Simulation summary

HSE06 predicts that hexagonal Y₂Ge₃O₉ (P6₃/m) (carriers: electrons) has a minimum eigenvalue of the electron effective mass tensor at the HSE06 level of 0.42 m_0, a maximum eigenvalue of the electron effective mass tensor at the HSE06 level of 0.48 m_0, an assured electron density-of-states effective mass (HSE06) of 0.45 m_0, a HSE06 conduction-band complexity factor of 1, an assured HSE06 conduction-band complexity factor of 1 and a smallest HSE06 direct gap between the first and second conduction bands near the band edge of 1.25 eV.